According to r²SCAN+U+rVV10, Co(PO2Cl2)Cl·H2O in P2_1/c, #14 has a magnetic moment of 0.00 μB/formula unit. According to PBEsol, Co4Ag3Al in Cm, #8 (remark: another spin order may be lower) has a magnetic moment of 5.52 μB/formula unit. At the r2SCAN level, lithiotantite (LiTa3O8) shows a magnetic moment of 0.00 μB/formula unit. At the r2SCAN level, V7SbO12 in C2/m, #12 (remark: another spin order may be lower) shows a magnetic moment of 14.0 μB/formula unit. At the r2SCAN level, CuAgCoBr4 in I-4, #82 (remark: another spin order may be lower) shows a magnetic moment of 3.00 μB/formula unit. At the PBEsol level, Os3Ge in Pm-3m (remark: another spin order may be lower) shows a magnetic moment of 0.61 μB/formula unit. At the r2SCAN level, K3Yb(BO3)2 in Pnnm, #58 shows a magnetic moment of 1.00 μB/formula unit. According to B3LYP, scheelite LiGdF4 (remark: in its own antiferromagnetic order) has a magnetic moment of 0.00 μB/formula unit. At the r2SCAN level, Ta4NiAl in P4/nbm, #125 shows a magnetic moment of 0.00 μB/formula unit. At the r²SCAN+D4 level, CdSb4Se7 in P-3m1, #164 shows a magnetic moment of 0.00 μB/formula unit. At the r2SCAN level, Ba(OH)Br in P63mc shows a magnetic moment of 0.00 μB/formula unit. According to HSE06, Gd3CuO6 in P-1, #2 has a magnetic moment of 0.00 μB/formula unit. At the r²SCAN+rVV10 level, NiV2S5 in Cmcm, #63 shows a magnetic moment of 0.00 μB/formula unit. According to r²SCAN+rVV10, C12H7CeN2O7 in Cc, #9 has a magnetic moment of 1.00 μB/formula unit. According to PBEsol, Ba2SrIrO6 in Fm-3m, #225 (remark: not the ground state; doubtful) has a magnetic moment of 0.00 μB/formula unit. At the r²SCAN+U level, Fe3Rh7O15 in P6_3/mcm, #193 shows a magnetic moment of 5.0 μB/formula unit. According to r2SCAN, RbUPuO6 in C2/m has a magnetic moment of 3.00 μB/formula unit. According to HSE06, GaSiS in P-3m1 has a magnetic moment of 0.00 μB/formula unit. At the SCAN level, AgInVF6 in F-43m, #216 (remark: another spin order may be lower) shows a magnetic moment of 1.00 μB/formula unit. According to r²SCAN+D4, LiZnSiO3(OH) in P2_1, #4 has a magnetic moment of 0.00 μB/formula unit. According to LDA+U, Cs2Pd2CoS4 in Fmmm, #69 (remark: other calculations of this phase find no net moment) has a magnetic moment of 3.00 μB/formula unit. According to r²SCAN+D3, Mg(OH)Cl in P63mc has a magnetic moment of 0.00 μB/formula unit. At the r2SCAN level, Ti16Os16Ir16Ga15Ge in Cm (remark: the magnetic order is undecided) shows a magnetic moment of 0.80 μB/formula unit. At the r2SCAN level, MgZn2O3 in Cmc2_1, #36 shows a magnetic moment of 0.00 μB/formula unit. At the r2SCAN level, NaLi3N in Fd-3m, #227 shows a magnetic moment of 0.00 μB/formula unit. According to r2SCAN, MnCo3 in Pmmn has a magnetic moment of 8.9 μB/formula unit. According to PBE, IrPdB in Fdd2, #43 has a magnetic moment of 0.00 μB/formula unit. At the r2SCAN level, BiTa7O19 in P-6c2, #188 shows a magnetic moment of 0.00 μB/formula unit. According to PBE, Co2NiAl in I4/mmm, #139 (remark: another spin order may be lower) has a magnetic moment of 2.94 μB/formula unit. According to r2SCAN, Ti2FeCo in P4/mmm, #123 has a magnetic moment of 1.01 μB/formula unit. At the LDA level, CoPtAl in F-43m, #216 (remark: another spin order may be lower) shows a magnetic moment of 1.69 μB/formula unit. At the r2SCAN level, Ge10Si3O26 in P42/mnm shows a magnetic moment of 0.00 μB/formula unit.